crystal  symmetry  system  method  remark  result  experiment
Ni3Rh2Pt3  Immm  -  r2SCAN + SOC  -  MAE/V 2.14 MJ/m³; μ₀H_K 8.6 T; dimensionless magnetic hardness (κ) 2.62; BH_max limit 78 kJ/m³; magnetization due to electron spin 0.62 T  -
RbGdSiS₄  Pnma, #62  -  r2SCAN+rVV10  -  E_hull 8 meV per atom; E_coh 4.83 eV/atom; ρ_calc 3.75 g/cc  RbGdSiS4 (orthorhombic): density = 3.696 g/cm³ (single crystal, calculated from X-ray cell)
Ba₂Al₃Si₂  C2/m, #12  -  r²SCAN  -  main component Vzz of the EFG tensor at Ba -3.38 ×10²¹ V/m²; η of the EFG at Ba 0.58; magnitude of the Ba quadrupole coupling constant 19.3 MHz; highest Ba NQR frequency 10.2 MHz; main component Vzz of the EFG tensor at Si -1.96 ×10²¹ V/m²; η of the EFG at Si 0.63  -
Li₂HgHF₆  C2/m, #12  (100) surface plane, 8.4 Å thick film  HSE03+SOC  doubtful: it includes the strain energy of another functional's geometry  specific surface energy 0.14 J m-2  -